formula & symmetry & method & result \\
\hline
La3IrO7 & Cmcm & r2SCAN & volume of the conventional unit cell 638.5 Å³; number of atoms in the cell 44 \\
Ba4S3Se & Pm-3m & SCAN+rVV10 & unit cell volume 268.4 Å³; number of formula units Z 1 \\
Sr4Hf4O11 & Amm2 & r2SCAN & volume of the unit cell (38 atoms) 543.2 Å³; volume per atom 14.29 Å³ \\
LiSbSe2 & Fd-3m & r2SCAN & unit cell volume (64 atoms) 1487 Å³ \\